Computed values

| formula | symmetry | system | functional | remark | result | experiment |
|---|---|---|---|---|---|---|
| PuIn3 | Pm-3m | - | LDA | - | D(E) averaged from about 0.4 eV below to about 0.4 eV above E_F 1.612 states/eV per atom; largest local spin magnetic moment μ_spin 5.282 μ_B | - |
| chalcopyrite CuBS2 (101) on a bixbyite Lu2O3 (110) substrate | - | - | r²SCAN+rVV10 with HSE06 band edges | - | barrier height for holes going from CuBS2 to Lu2O3 2.17 eV; barrier height for electrons going from Lu2O3 to CuBS2 -0.814 eV | - |
| C4H17N2O12P3Zn2 | Pc | - | r²SCAN+rVV10 shifted to the HSE06 gap | - | n (λ = 589 nm, E at 8° to c) 1.57; refractive index at 589 nm for light polarized along b 1.58; refractive index at 589 nm nearly normal to the bc plane 1.60 | - |
| Zn2PI | I-42d | - | DD-r²SCANH with spin-orbit coupling | - | minimum direct energy gap less the fundamental gap with the dielectric-dependent hybrid DD-r²SCANH 0.00 eV | - |
| YRuGa2 | Pnma | - | r2SCAN | - | Y 4d orbital occupancy per atom 2.0; occupied Y 4d band centre relative to E_F -2.58 eV; Ru 4d orbital occupancy per atom 7.5; occupied Ru 4d band centre relative to E_F -2.34 eV; Ga 4s orbital occupancy per atom 1.0; occupied Ga 4s band centre relative to E_F -7.11 eV | - |
| LaCo2Ga5 | Immm | - | PBEsol | - | atomic volume 16.4 A^3/atom | - |
| FeBiO4 | I4_1md | (110) surface, 9.7 Å film | PBEsol | - | surface electron affinity 5.51 eV | - |
| Ti3Mn2Ga | P4/mmm | - | r2SCAN | - | E_f -0.28 eV per atom | - |
| As2SO6 | P2_12_12 | copper in an interstitial position (Cu_i) | r²SCAN+rVV10 with HSE06 band edges | - | unpaired electron number in the q = +2 state 1; unpaired electron number in the q = +1 state 0.00; unpaired electron number in the q = 0 state 1; unpaired electron number in the q = -1 state 0.00 | - |
| ZrNbZn6 | P4/mmm | - | r2SCAN | - | D(E) averaged from about 0.2 eV below to about 0.2 eV above E_F 0.481 states/eV per atom | - |
| NaCl-type thorium nitride | - | - | revTPSS | - | E_f -1.65 eV per atom | formation enthalpy -391.2 kJ/mol, or -2.027 eV/atom (298 K) |
| MnTaO4 | C2/m | - | r²SCAN+U | - | Néel temperature T_N 39 K; mean-field critical temperature 97 K; θ_CW -95 K; bandwidth of spin-wave excitations 13 meV; maximum magnon velocity 3.8 km/s; min. magnon speed 1.7 km/s | - |
| LaZnGe2Si | I4mm | - | HSE06 | - | computed bandgap 0.00 eV | - |
| Sb2Te | P21/m | - | rev-vdW-DF2 | - | density 6.29 g/cm³; density of states at the Fermi energy 0.22 per eV per atom | - |
| La4RhPTe2 | P2/m | - | r²SCAN+rVV10 | - | total DOS at the Fermi energy calculated with SOC 0.81 per eV per atom | - |
| WRh4Pt4 | P1 | - | r2SCAN | - | real part of the dielectric function at 633 nm -19; optical dielectric constant (imaginary part, 633 nm) 39 | - |
| Zr5Zn | P4/mmm | - | LDA | - | lowest ω_opt(Γ) (< 0 if imaginary) 63.59 cm^-1 | - |
| CsRbTeSe3 | C2/m | - | r²SCAN+rVV10 | - | energy above hull (E_hull) 51 meV atom⁻¹; atomisation energy per atom 2.86 eV per atom; density 3.97 g/cm³; ΔH_f (incl. SOC) -0.817 eV per atom | - |
| ZrSnBr8 | P2 | - | r²SCAN+D3(BJ)-ATM | doubtful | directional harmonic mean hole mass ⟨1/m_h*⟩⁻¹ 1.531 m_e | - |
| MoPt3 | Pmmn | - | r2SCAN | - | bulk modulus B 290 GPa | - |
| Zr6ZnAs2 | P-62m | - | r2SCAN | - | shear modulus G 70.6 GPa; modulus of elasticity 178 GPa; Poisson's ratio (μ) 0.26; density 7.01 g/cm³; bulk modulus of elasticity 124 GPa; universal anisotropy index (5G_V/G_R + K_V/K_R − 6) 0.13 | - |
| cubic ZnTe (100) on a β-TeO3 (12-32) substrate | - | - | r²SCAN+rVV10 with HSE06 band edges | - | barrier height for holes going from ZnTe to TeO3 3.11 eV; barrier height for electrons going from TeO3 to ZnTe 2.00 eV | - |
| BaH2TeO2F4 | Pmn2_1 | - | r2SCAN | - | O NQCC (absolute value) 6.67 MHz; highest O NQR frequency 1.77 MHz | - |
| Ba2FePtN | P4/mmm | at 4 GPa | r2SCAN | - | magnetization M 0.00 Bohr magnetons per atom | - |
| Zr6PdSn2 | P-62m | - | r2SCAN | - | C11 192 GPa; C12 75.6 GPa; C13 94.1 GPa; C33 145 GPa; C44 70.1 GPa | - |
| NaTaSeS | P6_3mc | - | r2SCAN | - | avg. Bader charge (Na) 0.84 e; avg. Bader charge (Ta) 1.53 e; avg. Bader charge (Se) -1.11 e; avg. Bader charge (S) -1.26 e | - |
| C16H8F2N2S2 | P2_1/c | - | rVV10 | - | S-site bond distance averaged over the first neighbor shell 1.677 Å | - |
| La6IrCl11 | C2/m | - | r²SCAN+rVV10 | - | energy separation between the two highest valence bands 0.15 eV | - |
| Sc2ZrIn3 | P4/mmm | - | r2SCAN | - | largest local spin moment inside an integration sphere 0.41 μ_B | - |
| Na2FeCl2F4 | C2/m | - | r²SCAN+U | - | computed smallest direct gap 1.40 eV | - |
| SrBi2O6 | P-31m | +3% uniaxial strain along [11-20], other dimensions held | GW (G0W0 from r²SCAN) | - | computed direct gap E_g,dir 2.808 eV; median ħω of optical transitions 8.591 eV | - |
| K3UO4 | P2/c | - | r²SCAN+U | - | atomic volume 17.9 A^3/atom | - |